Simulation summary

When Ni3P (I-4) is measured, the formation enthalpy is -50.2 kcal/mol (298 K). Ni3P (I-4) was studied in r²SCAN, where its formation energy equals -0.4 eV/atom.